First-principles data

According to r²SCAN+rVV10, Y5PtSb2 in Pnma has a total m$_s$ (with SOC) of 1.13 μB per formula unit.

According to r2SCAN, K2Na2IO6 in C2/m has a total m$_s$ (with SOC) of 1.00 μB per formula unit.

According to r2SCAN, La$_3$PtSi$_3$ in #44 has a total m$_s$ (with SOC) of 0.57 μB per formula unit.

At the r²SCAN+rVV10 level, Nb$_3$WSe$_8$ in #8 shows a total m$_s$ (with SOC) of 1.02 μB per formula unit.

According to r²SCAN+rVV10, Ba$_8$PtO$_2$ in #12 has a total m$_s$ (with SOC) of 0.41 μB per formula unit.

According to r2SCAN, Zr2FePt3Si4 in P-4m2 has a total m$_s$ (with SOC) of 0.60 μB per formula unit.

At the r²SCAN+rVV10 level, Rb$_4$NaNp$_3$Se$_8$ in #166 shows a total m$_s$ (with SOC) of 9.62 μB per formula unit.